Within PET-MAD-S 1.6 (machine-learned potential), Mg4Sn2STe5 [P3m1] is found to have a formation energy of -0.78 eV per atom.